We ran r2SCAN+rVV10 on Rb2ZnBr4 in P21/c and found that its hole effective mass at 10° from the a axis is 0.98 m_0, its b-axis hole effective mass is 10 m_0 and its hole effective mass at 10° from the c* axis is 13 m_0. When NaLiB2N2H10 in P-1 is calculated with DFT (r2SCAN), the hole effective mass at 10° from the a axis is 1.9 m_0, the hole mass mh at 5 degrees from [111] is 5.5 m_0 and the hole mass mh at 19 degrees from [01−1] is 17 m_0. When KTeOF3 in P42/n is calculated with DFT (r2SCAN), the hole eff. mass (ab plane) is 3.8 m_0. We ran DFT (r2SCAN) on ponomarevite (K4Cu4OCl10) and found that its c-axis hole mass mh,c is 7.7 m_0. We ran r2SCAN+rVV10 on Se9 Sn2 Sr4 in Pbam and found that its c-axis hole mass mh,c is 1.1 m_0, its b-axis hole effective mass is 12 m_0 and its hole eff. mass (a direction) is 14 m_0. When Fe3VSe4 in P-4 is calculated with DFT (r2SCAN), the hole eff. mass (ab plane) is 2.9 m_0. We ran DFT (r2SCAN) on Ba1 F6 Zr1 in P21/c and found that its b-axis hole effective mass is 7.7 m_0, its mh at 12° to the (100) plane normal is 9.4 m_0 and its hole band mass in a direction inclined at 12° to [001] is 22 m_0. We ran DFT (r2SCAN) on Hf2 N2 O1 in P1 and found that its hole mass mh at 26 degrees from [011] is 0.76 m_0, its hole effective mass at 10° from the a axis is 1.4 m_0 and its hole mass mh at 6 degrees from [01−1] is 3.6 m_0. When CaNiGe2O6 in P21/c is calculated with r2SCAN+U, the c-axis hole mass mh,c is 2.5 m_0. We ran r2SCAN+rVV10 on Ba5 O1 P2 S1 in Cmc21 and found that its hole eff. mass (a direction) is 0.22 m_0, its c-axis hole mass mh,c is 0.93 m_0 and its b-axis hole effective mass is 1.4 m_0. When C14H30N4O10 in P-1 is calculated with r2SCAN+rVV10, the hole mass mh at 13 degrees from [011] is 34 m_0. We ran r2SCAN+U on Ba9 Ca3 Fe8 La4 O30 in P1 and found that its mh at 3° to the (100) plane normal is 3.2 m_0, its hole band mass in a direction inclined at 3° to [001] is 13 m_0 and its effective mass of holes normal to the (010) plane is 20 m_0. We ran DFT (r2SCAN) on Cl1 K2 N3 in P4/mbm and found that its hole eff. mass (ab plane) is 1.2 m_0. When perovskite BaHfS3 is calculated with DFT (r2SCAN), the b-axis hole effective mass is 1.5 m_0, the c-axis hole mass mh,c is 1.7 m_0 and the hole eff. mass (a direction) is 1.8 m_0. When columbite-type MgV2O6 in Pbcn is calculated with DFT (r2SCAN), the c-axis hole mass mh,c is 2.4 m_0, the hole eff. mass (a direction) is 2.6 m_0 and the b-axis hole effective mass is 7.4 m_0. We ran r2SCAN+rVV10 on BiIn2AlSe6 in C2/c and found that its mh at 7° to the (100) plane normal is 1.2 m_0, its hole band mass in a direction inclined at 7° to [001] is 1.4 m_0 and its b-axis hole effective mass is 3.0 m_0. When C8H8N4S in P-1 is calculated with r2SCAN+rVV10, the hole mass mh at 9 degrees from [10−1] is 2.0 m_0, the hole effective mass at 17° from the b axis is 3.4 m_0 and the mh at 31° to the (100) plane normal is 9.9 m_0. We ran DFT (r2SCAN) on As2 Be3 O8 in C2/c and found that its hole mass mh at 24 degrees from [10−1] is 7.9 m_0, its b-axis hole effective mass is 16 m_0 and its hole mass mh at 7 degrees from [101] is 20 m_0. We ran DFT (r2SCAN) on Eu2GeB2O8 in Pbcn and found that its hole eff. mass (a direction) is 2.7 m_0, its b-axis hole effective mass is 5.1 m_0 and its c-axis hole mass mh,c is 5.4 m_0. When Ca2 Mn1 O6 Zr1 in P21/c is calculated with r2SCAN+U, the hole effective mass at 12° from the a axis is 6.7 m_0, the b-axis hole effective mass is 8.6 m_0 and the hole effective mass at 12° from the c* axis is 12 m_0. When Na4NiTeO6 in P-1 is calculated with r2SCAN+U, the hole mass mh at 7 degrees from [110] is 12 m_0, the hole mass mh at 11 degrees from [10−1] is 28 m_0 and the hole mass mh at 24 degrees from [1−11] is 40 m_0. We ran r2SCAN+rVV10 on Fe1 P1 S3 in C2/m and found that its hole eff. mass (a direction) is 2.5 m_0. When Li5Ni7O12 in C2 is calculated with r2SCAN+U, the mh at 22° to the (100) plane normal is 0.85 m_0, the b-axis hole effective mass is 4.6 m_0 and the hole mass mh at 3 degrees from [10−1] is 6.5 m_0. When C20H14N4O4 in P-1 is calculated with r2SCAN+rVV10, the hole mass mh at 3 degrees from [1−1−1] is 0.85 m_0, the hole mass mh at 20 degrees from [11−1] is 15 m_0 and the hole mass mh at 19 degrees from [101] is 26 m_0.